* tetragonal GaPt9Zr2 (P4/mmm): r2SCAN stiffness matrix element C11 326 GPa, stiffness matrix element C12 195 GPa, stiffness matrix element C13 194 GPa, stiffness matrix element C33 324 GPa, stiffness matrix element C44 113 GPa, stiffness matrix element C66 116 GPa
* tetragonal ordered YTiGe0.5Si0.5 (P4mm): SCAN ΔHf -0.7 eV atom⁻¹